DFT results

According to PBEsol+DMFT, PdCuO2 (palladium copper oxide) [#12] has a largest lasting moment of a d shell in the paramagnet of 0.079 μB, a largest instantaneous moment of a d shell of 1.141 μB and a mass enhancement of the quasiparticles of 1.074.
At the r2SCAN+rVV10 with HSE06 band edges level, the CeO2(110)/P(010) heterointerface shows a valence offset (film less substrate) of -1.71 eV and a conduction offset (film less substrate) of 1.37 eV.
At the r2SCAN+rVV10 with HSE06 band edges level, the point defect H(i) in wurtzite MgSe (under the most favorable growth conditions for the defect) shows a formation energy with Fermi level in mid gap of 1.89 eV.
According to PET-MAD-S 1.6+D3(BJ) (machine-learned potential), Zn2VN3 (zinc vanadium nitride) [#36] has a mean lattice thermal conductivity at 300 K of 32.38 W/(m K) and a mean lattice thermal conductivity at 300 K with a single isotope of each element of 34.06 W/(m K).
According to r²SCAN, a (110)-oriented surface of Fe5Ga2B2 (iron gallium boride) [#64] (terminated by a half layer of Fe over Fe and B) has a work function of 4.34 eV.
At the AMSET (on r2SCAN's bands) level, Ca2Ga2O5 (calcium gallium oxide) [#62] (wavelength: 248, thickness: 2000, diameter: 80, bias: 5, gap: HSE06, bands: semilocal) shows a mobility of electrons in the photodiode of 111.3 cm²/(V s) and a mobility of holes in the photodiode of 13.5 cm²/(V s).
According to r²SCAN, Sc2AlGe2 (scandium aluminum germanide) [#71] has an interband ε2 (0.5 eV) of 18, an interband ε2 (0.75 eV) of 16, an interband ε2 (1 eV) of 21, an interband ε2 (1.25 eV) of 22, an interband ε2 (1.5 eV) of 21 and an interband ε2 (2 eV) of 18.
At the r2SCAN+DMFT at 600 K with a fixed double counting, paramagnetic level, Fe3GaSi2 [P212121] (double counting: fixed, bands: r2scan, kelvin: 600) shows a paramagnet's gap by DMFT of 0.0 eV, a lasting local moment by DMFT of 0.44 μB and a largest instantaneous local moment along one axis by DMFT of 1.71 μB.
According to r²SCAN, SrCu3Ga2 [Cmmm] has a magnetic moment of 0.00 μB/atom.
According to r²SCAN, the Zr-Cu-Ga compound Zr2CuGa3 [#69] has an absorption of a small sphere in water (400 to 700 nm) of 12 μm²/μm³ and an absorption of a small sphere in water (700 to 1350 nm) of 5.0 μm²/μm³.
According to PBE+U, monoclinic Li2CoS2O8 has a magnetic moment of 0.00 μB/atom.
At the HSE level, a neutral Mo vacancy in W5Mo3 [R32] (32-atom cell) shows a density of states within about 0.4 eV of the Fermi level of 0.411 states/eV per atom.